Computed values

r2SCAN meta-GGA predicts that LaRu2GaC [Cmcm, #63] has an elastic stiffness C44 of 40.8 GPa, an elastic stiffness C55 of 80.6 GPa and an elastic stiffness C66 of 54.4 GPa.
r2SCAN meta-GGA gives Ca3Si2As4 [P21/c] an elastic stiffness C44 of 48.0 GPa, an elastic stiffness C55 of 47.3 GPa, an elastic stiffness C66 of 37.9 GPa, an elastic stiffness C15 of -8.8 GPa, an elastic stiffness C25 of 8.8 GPa and an elastic stiffness C35 of -1.3 GPa.
r2SCAN+U predicts that VO [Pmmn, #59] has an elastic stiffness C44 of 61.7 GPa, an elastic stiffness C55 of 195 GPa and an elastic stiffness C66 of 67.2 GPa.
r2SCAN+rVV10 predicts that C4H12BN [P-1, #2] has an elastic stiffness C11 of 19.4 GPa, an elastic stiffness C12 of 4.8 GPa, an elastic stiffness C13 of 8.2 GPa, an elastic stiffness C22 of 22.7 GPa, an elastic stiffness C23 of 9.1 GPa and an elastic stiffness C33 of 21.3 GPa.
r2SCAN meta-GGA predicts that SrPtAl2Ge [I4mm, #107] has an elastic stiffness C11 of 148 GPa, an elastic stiffness C12 of 43.1 GPa, an elastic stiffness C13 of 64.3 GPa, an elastic stiffness C33 of 145 GPa, an elastic stiffness C44 of 53.9 GPa and an elastic stiffness C66 of 54.3 GPa.
r2SCAN meta-GGA gives MgNiGa [Imma, #74] an elastic stiffness C11 of 201 GPa, an elastic stiffness C12 of 40.3 GPa, an elastic stiffness C13 of 78.6 GPa, an elastic stiffness C22 of 228 GPa, an elastic stiffness C23 of 65.9 GPa and an elastic stiffness C33 of 202 GPa.
r2SCAN+rVV10 gives ZnCN3H6I3 [P1] an elastic stiffness C44 of 7.0 GPa, an elastic stiffness C55 of 5.3 GPa, an elastic stiffness C66 of 3.8 GPa, an elastic stiffness C14 of 1.1 GPa, an elastic stiffness C15 of -1.9 GPa and an elastic stiffness C16 of 0.6 GPa.
r2SCAN+rVV10 gives SrIn2Te2Se2 [Cccm, #66] an elastic stiffness C44 of 1.4 GPa, an elastic stiffness C55 of 9.4 GPa and an elastic stiffness C66 of 18.6 GPa.
r2SCAN meta-GGA gives Y3RhPd2 [Cmmm, #65] an elastic stiffness C11 of 147 GPa, an elastic stiffness C12 of 84.4 GPa, an elastic stiffness C13 of 75.2 GPa, an elastic stiffness C22 of 149 GPa, an elastic stiffness C23 of 74.8 GPa and an elastic stiffness C33 of 156 GPa.
r2SCAN meta-GGA predicts that Y6GeP2S3 [C2/m, #12] has an elastic stiffness C46 of -9.0 GPa.
r2SCAN meta-GGA gives Ca2Pd4As3P [P-4m2, #115] an elastic stiffness C11 of 131 GPa, an elastic stiffness C12 of 77.4 GPa, an elastic stiffness C13 of 96.9 GPa, an elastic stiffness C33 of 153 GPa, an elastic stiffness C44 of 19.5 GPa and an elastic stiffness C66 of 19.4 GPa.
r2SCAN+rVV10 gives C8H12CdN10O2 [Cc, #9] an elastic stiffness C44 of 12.7 GPa, an elastic stiffness C55 of 3.5 GPa, an elastic stiffness C66 of 9.8 GPa, an elastic stiffness C15 of 0.5 GPa, an elastic stiffness C25 of 3.6 GPa and an elastic stiffness C35 of 3.1 GPa.
r2SCAN+rVV10 predicts that LiEuPSe4 [Ama2, #40] has an elastic stiffness C44 of 15.1 GPa, an elastic stiffness C55 of 19.4 GPa and an elastic stiffness C66 of 17.6 GPa.
r2SCAN meta-GGA gives AlF3 [P4/mbm, #127] an elastic stiffness C11 of 228 GPa, an elastic stiffness C12 of 82.0 GPa, an elastic stiffness C13 of 35.9 GPa, an elastic stiffness C33 of 316 GPa, an elastic stiffness C44 of 54.0 GPa and an elastic stiffness C66 of 89.4 GPa.
r2SCAN meta-GGA gives Ca2Ag7Al3 [P2/m, #10] an elastic stiffness C11 of 114 GPa, an elastic stiffness C12 of 57.1 GPa, an elastic stiffness C13 of 49.9 GPa, an elastic stiffness C22 of 155 GPa, an elastic stiffness C23 of 54.8 GPa and an elastic stiffness C33 of 120 GPa.
r2SCAN meta-GGA predicts that agricolaite (K4UO2(CO3)3) has an elastic stiffness C46 of -5.8 GPa.
r2SCAN meta-GGA predicts that SrCaZn2In2 [P-3m1, #164] has an elastic stiffness C11 of 116 GPa, an elastic stiffness C12 of 25.0 GPa, an elastic stiffness C13 of 15.6 GPa, an elastic stiffness C33 of 64.1 GPa, an elastic stiffness C44 of 25.6 GPa and an elastic stiffness C14 of 1.5 GPa.
r2SCAN meta-GGA gives Li3Nd3W2O12 [Ia-3d, #230] an elastic stiffness C11 of 240 GPa, an elastic stiffness C12 of 82.7 GPa and an elastic stiffness C44 of 71.3 GPa.
r2SCAN meta-GGA predicts that Rb7NaZn2O6 [P-1, #2] has an elastic stiffness C24 of -1.0 GPa, an elastic stiffness C25 of -1.2 GPa, an elastic stiffness C26 of -5.5 GPa, an elastic stiffness C34 of 0.6 GPa, an elastic stiffness C35 of 2.8 GPa and an elastic stiffness C36 of -4.0 GPa.
r2SCAN meta-GGA gives La2AuSi2 [C2/m] an elastic stiffness C11 of 132 GPa, an elastic stiffness C12 of 49.8 GPa, an elastic stiffness C13 of 46.4 GPa, an elastic stiffness C22 of 140 GPa, an elastic stiffness C23 of 52.1 GPa and an elastic stiffness C33 of 138 GPa.
r2SCAN meta-GGA gives BaCa3Ga2 [Cmmm, #65] an elastic stiffness C44 of 10.1 GPa, an elastic stiffness C55 of 26.2 GPa and an elastic stiffness C66 of 10.6 GPa.
r2SCAN meta-GGA gives Ti4ZnSn [C2/m, #12] an elastic stiffness C44 of 92.6 GPa, an elastic stiffness C55 of 82.9 GPa, an elastic stiffness C66 of 109 GPa, an elastic stiffness C15 of -30.6 GPa, an elastic stiffness C25 of 0.1 GPa and an elastic stiffness C35 of 9.3 GPa.
r2SCAN+U and HSE06 predicts that CaZnNiF6 [P42nm, #102] has an elastic stiffness C11 of 121 GPa, an elastic stiffness C12 of 95.2 GPa, an elastic stiffness C13 of 78.2 GPa, an elastic stiffness C33 of 180 GPa, an elastic stiffness C44 of 28.1 GPa and an elastic stiffness C66 of 83.2 GPa.
r2SCAN meta-GGA predicts that Ag4AlF7 [C2/m, #12] (remark: elastically unstable) has an elastic stiffness C46 of -2.9 GPa.